First-principles data

## Cu3Si2Bi3 (P1)
r²SCAN+rVV10 results
unit cell volume (Z = 10): 1745 Å³

## BiRb2SbSn2 (Cm, no. 8)
HISS results
unit cell volume: 475.7 Å³
number of formula units Z: 2

## Co4GeP3 (P2_1/m, no. 11)
r2SCAN meta-GGA results
unit cell volume (Z = 4): 372.5 Å³

## NbZrCrN3 (P3m1)
MACE-MPA-0 (machine-learned potential) results
unit cell volume (Z = 1): 62.80 Å³

## Li6O8SiW (P-42m, no. 111)
PET-OMAD-S (machine-learned potential) results
unit cell volume: 281.2 Å³
number of formula units Z: 1
volume per atom: 17.57 Å³

## B2BaBi2O7 (R32, no. 155)
SevenNet-l3i5+D3(BJ) (machine-learned potential) results
unit cell volume (hexagonal axes): 526.5 Å³
number of atoms in the cell: 36
volume per atom: 14.63 Å³

## Ta2SnO6 (C2/c)
PET-OMAD-S (machine-learned potential) results
unit cell volume: 463.5 Å³
number of atoms in the cell: 36

## D022 Al3Ti
r2SCAN meta-GGA results
unit cell volume: 125.1 Å³
number of atoms in the cell: 8